First-principles data

In3Al2P5 in #44; r2SCAN meta-GGA; volume of the conventional unit cell (20 atoms) 469.6 Å³; volume per atom 23.48 Å³
CrIr2 in C2/m; r2SCAN meta-GGA; unit cell volume 82.31 Å³; number of formula units Z 2
Mo3Pt5 in #65; MEAM (force field) (remark: doubtful: it relaxed to a cell whose proportions differ from the given one's by over 8%); unit cell volume 237.2 Å³; number of atoms in the cell 16
C13H3BBr6F2N2S in P-1; r2SCAN+rVV10; cell volume V 915.6 Å³; number of formula units Z 2; volume per atom 16.35 Å³
CuGa2AsSe2 in #119; r2SCAN meta-GGA; volume of the unit cell 265.8 Å³; number of formula units Z 2
SrCo2O3 in #65; CHGNet 0.3.0 (machine-learned potential) (remark: doubtful: it relaxed to a cell whose proportions differ from the given one's by over 8%); unit-cell volume 165.7 Å³; number of formula units Z 2
MgCd7SSe7 in #156; DFT (PBEsol); volume of the unit cell 439.1 Å³; number of atoms in the cell 16
CsNaO2 in #59; r2SCAN meta-GGA; unit-cell volume 144.3 Å³; number of atoms in the cell 8
Ta2I7Br in #8; r2SCAN+rVV10; unit cell volume 705.0 Å³; number of atoms in the cell 20
Sc2Al3Si2 in C2/m; HSE06 hybrid DFT; unit cell volume 237.2 Å³; number of formula units Z 2; volume per atom 16.94 Å³
Ti5Ge3Se in #193; N12; unit cell volume 275.9 Å³; number of atoms in the cell 18; volume per atom 15.33 Å³
IrCo3CuAl3 in #99; DFT (PBEsol); unit-cell volume 97.20 Å³; number of atoms in the cell 8
FeSbSe in #14; r2SCAN+rVV10; unit cell volume 213.2 Å³; number of atoms in the cell 12
scheelite-type BaMoO4 in #88; HSE06 hybrid DFT; cell volume V (Z = 4) 404.9 Å³
GaAlO3 in R32; SevenNet-l3i5 (machine-learned potential); volume of the unit cell (hexagonal axes) 281.5 Å³; number of formula units Z 6
Mg6CoFe16CrO31N in #1; r2SCAN meta-GGA; conventional cell volume (Z = 1) 594.2 Å³
cubic Laves phase SrIr2; RPBE; cell volume V (Z = 8) 476.2 Å³
InB4O6 in #148; r2SCAN meta-GGA; unit cell volume (hexagonal axes, 66 atoms) 812.5 Å³
DyMnCu4P3 in #62; r2SCAN meta-GGA; unit cell volume (36 atoms) 512.3 Å³
rhombohedral KNbO3; MS-PBEl; unit cell volume (hexagonal axes) 203.0 Å³; number of formula units Z 3
Cd3SnP2S2 in #115; r2SCAN+rVV10; unit cell volume 201.0 Å³; number of formula units Z 1
LiYbBO3 in #14; r2SCAN meta-GGA; unit cell volume 256.6 Å³; number of atoms in the cell 24
Ce2SeH4 in #166; MACE-MPA-0 (machine-learned potential); cell volume (hexagonal axes) 295.7 Å³; number of atoms in the cell 21; volume per atom 14.08 Å³
Cd3ZnS2Se2 in #35; MACE-MPA-0+D3(BJ) (machine-learned potential); volume of the unit cell 405.9 Å³; number of atoms in the cell 16